* In2S3 [Cm, no. 8]: r²SCAN and r²SCAN+rVV10 (remark: signs depend on the cell's orientation) ionic Pockels coefficient r62 19.1 pm/V, ionic Pockels coefficient r11 6.83 pm/V, ionic Pockels coefficient r21 5.40 pm/V, ionic Pockels coefficient r31 1.50 pm/V, ionic Pockels coefficient r53 -0.04 pm/V, ionic Pockels coefficient r23 -1.78 pm/V
* LiBrO4·3H2O [P63mc, no. 186]: r²SCAN and r²SCAN+rVV10 (remark: signs depend on the cell's orientation) ionic Pockels coefficient r33 -1.66 pm/V, ionic Pockels coefficient r13 0.84 pm/V, ionic Pockels coefficient r51 0.49 pm/V
* Y2Ag2Te3S [Cm, no. 8]: r²SCAN and r²SCAN+rVV10 (remark: signs depend on the cell's orientation) ionic Pockels coefficient r33 -2.59 pm/V, ionic Pockels coefficient r11 1.23 pm/V, ionic Pockels coefficient r42 -1.45 pm/V, ionic Pockels coefficient r23 -1.30 pm/V, ionic Pockels coefficient r31 -0.60 pm/V, ionic Pockels coefficient r53 -0.50 pm/V
* γ-CaSO4 [P6422, no. 181]: r²SCAN (remark: signs depend on the cell's orientation) ionic Pockels coefficient r41 -0.14 pm/V
* SrAu2GeSe2S2 [C2]: r²SCAN and r²SCAN+rVV10 (remark: signs depend on the cell's orientation) ionic Pockels coefficient r61 1.20 pm/V, ionic Pockels coefficient r43 -1.29 pm/V, ionic Pockels coefficient r12 0.22 pm/V, ionic Pockels coefficient r41 1.39 pm/V, ionic Pockels coefficient r63 -1.29 pm/V, ionic Pockels coefficient r32 -0.19 pm/V
* SrYCoO4 [I4mm, no. 107]: r²SCAN and r²SCAN+U (remark: signs depend on the cell's orientation) ionic Pockels coefficient r13 4.70 pm/V, ionic Pockels coefficient r51 1.91 pm/V, ionic Pockels coefficient r33 -0.86 pm/V
* MgTe [R3m, no. 160]: r²SCAN and r²SCAN+rVV10 (remark: signs depend on the cell's orientation) ionic Pockels coefficient r33 0.71 pm/V, ionic Pockels coefficient r51 -0.22 pm/V, ionic Pockels coefficient r13 -0.25 pm/V, ionic Pockels coefficient r22 0.11 pm/V
* C5H4MgN2O5 [P21, no. 4]: r²SCAN and r²SCAN+rVV10 (remark: signs depend on the cell's orientation) ionic Pockels coefficient r63 -1.11 pm/V, ionic Pockels coefficient r52 -1.06 pm/V, ionic Pockels coefficient r41 -0.41 pm/V, ionic Pockels coefficient r22 0.51 pm/V, ionic Pockels coefficient r43 -0.04 pm/V, ionic Pockels coefficient r32 -0.28 pm/V
* moissanite-6H (SiC): r²SCAN (remark: signs depend on the cell's orientation) ionic Pockels coefficient r13 0.26 pm/V, ionic Pockels coefficient r51 0.25 pm/V
* SrCl2·6H2O [P321, no. 150]: r²SCAN and r²SCAN+rVV10 (remark: signs depend on the cell's orientation) ionic Pockels coefficient r11 -0.63 pm/V, ionic Pockels coefficient r41 0.67 pm/V
* BiAlO3 [Pmc21, no. 26]: r²SCAN (remark: signs depend on the cell's orientation) ionic Pockels coefficient r51 9.84 pm/V, ionic Pockels coefficient r33 7.46 pm/V, ionic Pockels coefficient r42 4.55 pm/V, ionic Pockels coefficient r23 3.49 pm/V, ionic Pockels coefficient r13 2.72 pm/V
* Li2CdSiS4 [Pmn21]: r²SCAN (remark: signs depend on the cell's orientation) ionic Pockels coefficient r33 0.01 pm/V, ionic Pockels coefficient r51 0.27 pm/V, ionic Pockels coefficient r23 0.23 pm/V, ionic Pockels coefficient r13 0.14 pm/V, ionic Pockels coefficient r42 -0.07 pm/V
* Sr2Ca2SbAsO [I4mm]: r²SCAN and r²SCAN+rVV10 (remark: signs depend on the cell's orientation) ionic Pockels coefficient r13 1.96 pm/V, ionic Pockels coefficient r33 0.00 pm/V, ionic Pockels coefficient r51 -0.20 pm/V
* LaCuO3 [Ama2, no. 40]: r²SCAN (remark: signs depend on the cell's orientation) ionic Pockels coefficient r51 0.65 pm/V, ionic Pockels coefficient r33 -1.50 pm/V, ionic Pockels coefficient r13 -0.82 pm/V, ionic Pockels coefficient r42 0.70 pm/V, ionic Pockels coefficient r23 -0.25 pm/V
* YCuTe2 [P3m1, no. 156]: r²SCAN and r²SCAN+rVV10 (remark: signs depend on the cell's orientation) ionic Pockels coefficient r22 -0.60 pm/V, ionic Pockels coefficient r33 0.25 pm/V, ionic Pockels coefficient r51 1.15 pm/V, ionic Pockels coefficient r13 0.03 pm/V
* Bi(TeO3)F [Pca21, no. 29]: r²SCAN (remark: signs depend on the cell's orientation) ionic Pockels coefficient r13 -11.7 pm/V, ionic Pockels coefficient r23 6.10 pm/V, ionic Pockels coefficient r33 6.62 pm/V, ionic Pockels coefficient r51 -2.74 pm/V, ionic Pockels coefficient r42 -1.33 pm/V
* BiGaTe [Pm, no. 6]: r²SCAN and r²SCAN+rVV10 (remark: signs depend on the cell's orientation) ionic Pockels coefficient r33 3.62 pm/V, ionic Pockels coefficient r11 0.14 pm/V, ionic Pockels coefficient r62 -0.30 pm/V, ionic Pockels coefficient r21 -0.10 pm/V, ionic Pockels coefficient r51 0.17 pm/V, ionic Pockels coefficient r53 0.20 pm/V
* Lu4Zr3O12 [P1, no. 1]: r²SCAN (remark: signs depend on the cell's orientation) ionic Pockels coefficient r62 -1.21 pm/V, ionic Pockels coefficient r11 -0.88 pm/V, ionic Pockels coefficient r12 0.78 pm/V, ionic Pockels coefficient r21 -0.62 pm/V, ionic Pockels coefficient r13 -0.60 pm/V, ionic Pockels coefficient r61 0.58 pm/V
* Ca4AsPO [I4mm, no. 107]: r²SCAN (remark: signs depend on the cell's orientation) ionic Pockels coefficient r13 1.32 pm/V, ionic Pockels coefficient r51 0.12 pm/V, ionic Pockels coefficient r33 0.11 pm/V
* SrZnO2 [Pna21, no. 33]: r²SCAN (remark: signs depend on the cell's orientation) ionic Pockels coefficient r33 -2.06 pm/V, ionic Pockels coefficient r13 0.81 pm/V, ionic Pockels coefficient r51 0.47 pm/V, ionic Pockels coefficient r23 0.41 pm/V, ionic Pockels coefficient r42 0.38 pm/V
* Li2TaNbO6 [P4mm]: r²SCAN (remark: signs depend on the cell's orientation) ionic Pockels coefficient r51 15.6 pm/V, ionic Pockels coefficient r33 9.08 pm/V, ionic Pockels coefficient r13 4.86 pm/V
* BaSrBiSbO6 [R3, no. 146]: r²SCAN (remark: signs depend on the cell's orientation) ionic Pockels coefficient r33 -2.74 pm/V, ionic Pockels coefficient r41 -1.60 pm/V, ionic Pockels coefficient r22 -1.38 pm/V, ionic Pockels coefficient r51 1.22 pm/V, ionic Pockels coefficient r11 0.81 pm/V, ionic Pockels coefficient r13 -0.44 pm/V